DFT results

K₃Au₂F₉ (C2/m) was studied in DFT-PBEsol, where its total spin moment equals 0.00 μB per formula unit.